ordered Hf0.5Zr0.5O2 (Pc, #7), Sc–W complex (Sc_Hf–W_Hf), an ordered alloy; PBE0 (remark: some electrons of Sc_Hf–W_Hf(-4) may be the host's own); metastable (−3/−4) CTL above the VBM 5.50 eV
polar orthorhombic hafnium oxide (Pca2_1, #29), Sr–Ti complex (Sr_Hf–Ti_Hf); HSE06 hybrid DFT (remark: the host may rearrange around Sr_Hf–Ti_Hf(0)); metastable (0/−1) CTL above the VBM 1.70 eV; metastable (0/−1) CTL below the CBM 4.38 eV